- Ti3Pt (space group Pm-3n, no. 223): PBE volume of the conventional unit cell 128.4 Å³, number of formula units Z 2
- FeSi-type OsSi (space group P213, no. 198): r²SCAN0 volume of the conventional unit cell (Z = 4) 105.2 Å³
- TlVGe2O6 (space group C2/c, no. 15): PBE+U volume of the conventional unit cell 543.2 Å³, number of atoms in the cell 40
- Au3In3N2Bi2 (space group P4mm, no. 99): PBE volume of the conventional unit cell 222.4 Å³, number of formula units Z 1
- CoFe (space group Cmme): WC volume of the conventional unit cell (8 atoms) 87.96 Å³, volume per atom 10.99 Å³
- HfPd9Bi2 (space group P4/mmm, no. 123): r²SCAN volume of the conventional unit cell 201.4 Å³, number of formula units Z 1, volume per atom 16.78 Å³
- PbCd4S4Se (space group I-4m2): LDA volume of the conventional unit cell (Z = 2) 528.9 Å³, volume per atom 26.45 Å³
- Au2Cu8Ge (space group C2/m, no. 12): MACE-MPA-0 (machine-learned potential) volume of the conventional unit cell 313.9 Å³, number of atoms in the cell 22